Calculated properties

formula, space group, method, DD-r2SCANH minimum direct gap minus fundamental gap [eV]
hexagonal RbSnSb, P63mc, DD-r²SCANH with spin-orbit coupling, 0.06
Ca3PbSe4, I4/mmm, DD-r²SCANH with spin-orbit coupling, 0.00